1. trigonal La3Zn3SbSi2O14 (space group P321, no. 150): r2SCAN (remark: signs depend on the cell's orientation) frequency-doubling coefficient d11 -2.18 pm/V
2. orthorhombic SrRuO3: r2SCAN 1D u_rms(Sr) at 0 K 0.040 Å, 1D u_rms(Ru) at 0 K 0.029 Å, 1D u_rms(O) at 0 K 0.058 Å
3. tetragonal YScIn2N4 (space group P4/mmm, no. 123), +3.6% equibiaxial strain in (001), other strain components zero: rSCAN ΔE vs. the undeformed cell 38.59 meV atom⁻¹, ⟨σ∥⟩ (tension positive) 11.90 GPa
4. SrAlNbO5 (space group C2/c), neutral Sr interstitial, 32-atom cell, from the pure elements: rVV10 (remark: doubtful: it includes the strain energy of another functional's geometry) formation enthalpy 1.39 eV
5. rhombohedral Au6AgSn8 (space group R-3, no. 148), (0001) face, 12.5 Å thick film: r2SCAN density of states within about 0.2 eV of the Fermi energy 0.432 states/eV per atom
6. Y4SiAsS2 (space group P2/m): r2SCAN elastic stiffness C44 67.7 GPa, elastic stiffness C55 67.6 GPa, elastic stiffness C66 57.7 GPa, elastic stiffness C15 -18.5 GPa, elastic stiffness C25 15.8 GPa, elastic stiffness C35 1.2 GPa
7. PtSnS2Se (space group C2/m): r2SCAN+rVV10 lowest zone-center optical phonon frequency (negative if imaginary) 29.49 cm⁻¹
8. monoclinic K5TaO5 (space group C2/c, no. 15): r2SCAN me* (4° from [10−1]) 0.62 mₑ, electron effective mass perpendicular to that direction 0.56 mₑ
9. LiTiO(AsO4) (space group Pnma): r2SCAN+rVV10 magnetization M 0.00 μB/atom
10. LaRh6Sn4 (space group P-6m2): r2SCAN ε2^inter(0.5 eV) 43, ε2^inter(0.75 eV) 41, ε2^inter(1 eV) 33, ε2^inter(1.25 eV) 32, ε2^inter(1.5 eV) 30, ε2^inter(2 eV) 21
11. SrRhO6Br (space group P312), on the lattice of SrRhO6I: PBEsol (remark: doubtful: two programs disagree under PBEsol) theoretical smallest direct gap 0.391 eV
12. BaBiF7 (space group Pa-3): r2SCAN compression modulus 51 GPa
13. tetragonal TlPbCu2F8 (space group I-4, no. 82): HSE06 theoretical band gap 0.32 eV
14. monoclinic SbP2 (space group C2/m, no. 12): r2SCAN+rVV10 bare intraband plasma frequency ħω_p 2.29 eV, minimum unscreened plasma energy over polarizations 1.51 eV, lowest plasmon energy 17.33 eV, solar absorptance of an opaque sample 53 %, T_lum (film thickness 10 nm) 31 %, bandwidth of hyperbolic dispersion 0.00 eV
15. orthorhombic ordered Zr0.5Ti0.5Ni (space group Amm2, no. 38): r2SCAN reflectance (λ = 450 nm) 52 %, reflectance (λ = 550 nm) 54 %, reflectance (λ = 633 nm) 54 %, reflectance (λ = 650 nm) 55 %
16. orthorhombic V2C (010)/fcc Co (111) junction: r2SCAN+rVV10 interface separation energy 4.73 J/m², shortest interfacial contact distance 1.99 Å, contact potential difference (CPD) -1.47 eV
17. Ba2NH (space group R-3m), Sr on Ba's site: HSE06 (+4/+3) level relative to the valence band maximum 0.52 eV, (+4/+3) level's depth below the conduction band minimum 1.46 eV
18. hexagonal Y3PtAl3Ge2 (space group P-62m, no. 189), neutral Ge antisite on the Al site, supercell size: 27 atoms: HISS+SOC density of states within about 0.4 eV of the Fermi energy 0.304 states/eV per atom
19. Y5Ni2In (space group I4/mcm): r2SCAN volume 24.9 Å³ per atom
20. rhombohedral LaY4 (space group R-3m, no. 166): r2SCAN density of states within about 0.2 eV of the Fermi energy 1.525 states/eV per atom, arithmetic mean of the Voigt and Reuss shear moduli 17.27 GPa, modulus of elasticity (Hill average) 44.45 GPa, elastic stiffness c11 64.59 GPa, elastic stiffness c12 23.02 GPa, elastic stiffness c13 17.11 GPa
21. Na2BeH4 (space group Pnma): r2SCAN volume 10.4 Å³ per atom
22. NiPdIrO6 (space group P-31c): r2SCAN+U ΔEf -0.77 eV/atom
23. tetragonal Hf2Ta2Rh (space group I4/mmm, no. 139): r2SCAN elastic stiffness C11 239 GPa, elastic stiffness C12 137 GPa, elastic stiffness C13 138 GPa, elastic stiffness C33 251 GPa, elastic stiffness C44 74.2 GPa, elastic stiffness C66 71.6 GPa
24. Mg4RhPd (space group P4/mmm): r2SCAN real part of the relative permittivity at 633 nm -9.7, absorptive part ε2 of the complex permittivity for 633 nm light 8.4